At the Boltzmann transport with scattering in proportion to the density of states (r²SCAN's bands fitted to HSE06's, with spin-orbit coupling) level, trigonal ZrMoTe₂S₂ (space group P3̄m1, no. 164) (temperature: 300, bands: hse06) shows a S (undoped, T = 300 K, τ⁻¹ ∝ DOS) of -51 μV/K.